Formula	Space group	Theory	Result
CsCuCdSeS	C2/m	r2SCAN+rVV10	unit cell volume 553.0 Å³; number of atoms in the cell 20; volume per atom 27.65 Å³
marcasite FeTe<sub>2</sub>	Pnnm	PET-OMAD-S (machine-learned potential)	unit cell volume (Z = 2) 123.7 Å³